Simulation summary

Q: What does HSEsol give for cubic sodium selenoantimonate?
A: The cell volume (Z = 2) is 408.6 Å³ and the volume per atom is 25.54 Å³.

Q: What does r2SCAN+U give for orthorhombic chromium trioxide in Ama2?
A: The cell volume (16 atoms) is 235.7 Å³ and the volume per atom is 14.73 Å³.

Task: estimate the r2SCAN result for orthorhombic La7Co2Ga2 in Cmmm.
Answer: cell volume 637.8 Å³, number of formula units Z 2 and volume per atom 28.99 Å³

Q: What does revPBE+D3(BJ) give for TlBiI4 in Cmmm?
A: The cell volume (12 atoms) is 563.6 Å³.

Q: What does r2SCAN+rVV10 give for orthorhombic Ba2AuP in Cmcm?
A: The cell volume is 561.0 Å³, the number of atoms in the cell is 16 and the volume per atom is 35.06 Å³.

Task: estimate the LDA result for rhombohedral InAl4P4Sb in R3m.
Answer: cell volume (hexagonal axes) 674.1 Å³ and number of formula units Z 3

Task: estimate the optB88-vdW result for orthorhombic Cs4PdPtH4 in Cmmm.
Answer: cell volume (Z = 2) 531.5 Å³

Q: What does LDA give for CuAl3As2Se2 in P-4m2?
A: The cell volume is 172.4 Å³ and the number of formula units Z is 1.

Task: estimate the r2SCAN result for monoclinic PrRuSi2 in P2_1/m.
Answer: cell volume 149.8 Å³, number of atoms in the cell 8 and volume per atom 18.72 Å³

Task: estimate the r2SCAN+rVV10 result for AlO(OH) in P21/m.
Answer: cell volume (Z = 2) 62.08 Å³

Task: estimate the rev-vdW-DF2 result for cubic cesium germanium iodide in Pm-3m.
Answer: cell volume 212.4 Å³ and number of formula units Z 1

Task: estimate the PET-MAD-S 1.6 (machine-learned potential) result for rhombohedral KNa2As in R3m.
Answer: cell volume (hexagonal axes) 388.0 Å³, number of atoms in the cell 12 and volume per atom 32.33 Å³